Computed values

We ran r2SCAN+U+rVV10 on CsAgMnCl6 [P312] and found that its volume of the conventional unit cell is 281.6 Å³ and its number of formula units Z is 1. When In3W2Te3Se4 [P-6] is calculated with r2SCAN+rVV10, the volume of the conventional unit cell (Z = 2) is 669.6 Å³. When Sr4MoO6 [R-3c] is calculated with r2SCAN+rVV10, the volume of the conventional unit cell (hexagonal axes) is 985.4 Å³, the number of formula units Z is 6 and the volume per atom is 14.93 Å³. When MgGeBi2 [I-42d] is calculated with B3PW91, the volume of the conventional unit cell is 552.0 Å³, the number of atoms in the cell is 16 and the volume per atom is 34.50 Å³. When Ag2InGa4 [C2/m] is calculated with PET-MAD-S 1.6 (machine-learned potential), the volume of the conventional unit cell (14 atoms) is 270.9 Å³. When Hf2WRuN4 [Pmmm] is calculated with SCAN, the volume of the conventional unit cell (8 atoms) is 85.30 Å³. We ran r2SCAN on TiNiPd2Pt2 [Pmc2_1] and found that its volume of the conventional unit cell (12 atoms) is 171.5 Å³. When Pt2GeSi [Pmc2_1] is calculated with LDA, the volume of the conventional unit cell (8 atoms) is 122.2 Å³. When AlSb [F-43m] is calculated with revPBE, the volume of the conventional unit cell (Z = 4) is 245.7 Å³ and the volume per atom is 30.71 Å³. We ran r2SCAN on ScAgIn [P-62m] and found that its volume of the conventional unit cell is 185.4 Å³ and its number of formula units Z is 3. When C40 tantalum disilicide [P6_422] is calculated with B3LYP, the volume of the conventional unit cell (9 atoms) is 134.1 Å³ and the volume per atom is 14.90 Å³. When Mo3Ge2N2 [Pbcm] is calculated with r2SCAN, the volume of the conventional unit cell is 726.3 Å³, the number of formula units Z is 8 and the volume per atom is 12.97 Å³. When W2Ir5Pt [Amm2] is calculated with r2SCAN, the volume of the conventional unit cell (Z = 2) is 233.1 Å³. When MgBe2P2 [P-3m1] is calculated with r2SCAN, the volume of the conventional unit cell is 71.35 Å³ and the number of formula units Z is 1. When NiP2O7 [R-3] is calculated with r2SCAN+U, the volume of the conventional unit cell (hexagonal axes, Z = 3) is 348.0 Å³ and the volume per atom is 11.60 Å³. When Mo4PdAu [P2/m] is calculated with r2SCAN, the volume of the conventional unit cell (Z = 2) is 189.5 Å³ and the volume per atom is 15.79 Å³.